| Crystal | Space group | System | Functional | Remark | Result |
|---|---|---|---|---|---|
| Ho$_{2}$S$_{3}$ | Pnma, #62 | 600 K | r2SCAN | - | frequency at 50% cumulative lattice thermal conductivity for 100 nm grains 62 cm^-1; frequency at 90% cumulative lattice thermal conductivity for 100 nm grains 129 cm^-1 |
| InTaS$_{2}$ | P6$_{3}$/mmc, #194 | - | r²SCAN+rVV10 | - | formation enthalpy -1.0 eV/atom |
| InGaAlN3 | Cm | - | PBEsol | without LO-TO splitting | highest phonon wavenumber at q = 0 (without LO–TO splitting) 690 cm^-1 |
| Sr$_{2}$CoZrO$_{6}$ | Fm$\bar{3}$m, #225 | - | r²SCAN+U | - | average net Bader charge per Sr atom 1.63 e; average net Bader charge per Co atom 1.75 e; average net Bader charge per Zr atom 2.58 e; average net Bader charge per O atom -1.26 e |
| C$_{12}$H$_{10}$Cl$_{3}$N$_{2}$Sb | P$\bar{1}$, #2 | - | r²SCAN+rVV10 | - | average atomic basin volume of nitrogen from Bader analysis 14.0 Å³; average atomic basin volume of hydrogen from Bader analysis 6.0 Å³; average atomic basin volume of carbon from Bader analysis 10.7 Å³; average atomic basin volume of antimony from Bader analysis 19.4 Å³; average atomic basin volume of chlorine from Bader analysis 32.1 Å³ |
| Hf$_{3}$CoPd$_{2}$Zn$_{3}$ | P$\bar{6}$2m, #189 | - | r2SCAN | - | unscreened plasma frequency 2.20 eV; root mean square (RMS) electron velocity on the Fermi surface 3.23 ×10⁵ m/s; ρ·λ 33.7 ×10⁻¹⁶ Ω m²; ω$_{p}$,min 1.65 eV; max. plasma freq. 3.02 eV; ρλ product along the best axis 20.1 ×10⁻¹⁶ Ω m² |
| GaO | P41212 | (001) surface, 9.0 Å film | PBEsol | - | E$_{surf}$ 1.6 J/m² |
| AgCuCr$_{4}$Se$_{8}$ | F$\bar{4}$3m, #216 | 300 K | r2SCAN | - | percentage ratio of third-order to harmonic forces under classical thermal sampling 20; percentage contribution of four-phonon processes to the scattering of heat-carrying phonons 7; coherence contribution to lattice thermal conductivity in percent 3 |
| F-43m BN(100) on C2/c BiVO4(010) | - | - | r²SCAN+rVV10 with HSE06 band edges | - | valence band offset (BN relative to BiVO$_{4}$) 0.228 eV; conduction band offset (BN relative to BiVO$_{4}$) 2.88 eV |
| Sr$_{3}$LaBi$_{3}$ | P2$_{1}$3, #198 | - | r²SCAN+rVV10 | - | formation enthalpy -1.2 eV/atom |
| SrMg$_{3}$TiN$_{4}$ | I4$_{1}$/a, #88 | C atom occupying a N lattice site (C$_{\mathrm{N}}$), Wyckoff position 16f (0.08, 0.08, 0.69), at the chemical potential limit most favorable to the defect | r²SCAN with HSE06 band edges | - | formation energy with the Fermi level at midgap 1.52 eV |
| HoIr$_{2}$Si$_{2}$ | P4/nmm, #129 | - | r2SCAN | - | Re(ε) at 633 nm -0.94; imaginary part of the dielectric function at 633 nm 17 |
| SrBiCuOSe$_{2}$ | P2$_{1}$/m, #11 | - | r²SCAN with spin–orbit coupling | - | spin splitting of the valence band 0.00 meV; linear spin-splitting coefficient for holes 0.00 eV Å; conduction-band spin splitting Δ$_{c}$ 0.00 meV; spin-splitting strength α in the conduction band 0.00 eV Å |
| Cm$_{3}$AsS$_{5}$Cl$_{2}$ | Cc, #9 | - | r2SCAN | - | E_above_hull 0.0 meV atom⁻¹; cohesive energy E$_{c}$ 4.75 eV/atom; D$_{calc}$ 6.77 g/cm3; net magnetic moment 7 μB per formula unit; energy of formation including the spin-orbit interaction -1.860 eV/atom |
| SrCaMgPSb | Cmc2$_{1}$, #36 | - | PBEsol | - | lowest zone-center optical phonon frequency (negative if imaginary) 53.26 cm^-1 |
| YPd$_{7}$As$_{2}$ | I4/mmm, #139 | - | r2SCAN | - | shear modulus G 38.9 GPa; Young's modulus 107 GPa; Poisson's ratio (μ) 0.38; D$_{calc}$ 9.64 g/cm3; incompressibility K 144 GPa; universal anisotropy 0.23 |
| Nb$_{3}$W$_{2}$Mo | P2/m, #10 | - | N12 | - | average volume per atom 17 Å3/atom |
| rhombohedral VWS₃Se | R3m, #160 | - | PBEsol+DMFT | - | largest paramagnetic-state d-shell local moment at long times 0.500 Bohr magnetons; instantaneous d-shell moment (maximum over sites) 1.841 Bohr magnetons; m*/m$_{band}$ 1.470 |
| Hf$_{3}$Co$_{6}$Al$_{2}$ | Im$\bar{3}$m, #229 | - | r²SCAN with spin–orbit coupling | - | orbital moment per Hf atom (M ∥ a) -0.024 Bohr magnetons; orbital moment per Co atom (M ∥ a) 0.068 Bohr magnetons |
| La2NiSb | Pnma | (010) surface, 11.2 Å film | HSE06 | doubtful: it includes the strain energy of another functional's geometry | E$_{surf}$ 1.1 J/m² |
| a-Ta–O (28.6 at.% Ta and 71.4 at.% O) | - | interstitial Ni atom (Ni$_{\mathrm{i}}$), site average | HSE06 | this method failed its lab check; a learned potential made the glass | triple donor level (3+/2+) above E$_{v}$ 0.82 eV; triple donor level (3+/2+) below E$_{c}$ 4.06 eV; double donor level (2+/+) above E$_{v}$ 3.25 eV; double donor level (2+/+) below E$_{c}$ 1.63 eV; donor level (+/0) above E$_{v}$ 4.57 eV; donor level (+/0) below E$_{c}$ 0.32 eV |
| Cu$_{2}$Pt$_{3}$O$_{8}$ | P$\bar{1}$, #2 | - | r2SCAN | - | E_above_hull 74 meV atom⁻¹; cohesive energy E$_{c}$ 4.25 eV/atom; D$_{calc}$ 9.34 g/cm3; energy of formation including the spin-orbit interaction -0.616 eV/atom |
| Y$_{3}$Pd$_{5}$ | Cmcm, #63 | - | r2SCAN | - | shear modulus G 25.8 GPa; Young's modulus 71.7 GPa; Poisson's ratio (μ) 0.39; D$_{calc}$ 8.44 g/cm3; incompressibility K 107 GPa; universal anisotropy 0.97 |
| Mn$_{3}$Pt | Pmmn, #59 | - | r2SCAN | - | average net Bader charge per Mn atom 0.56 e; average net Bader charge per Pt atom -1.67 e |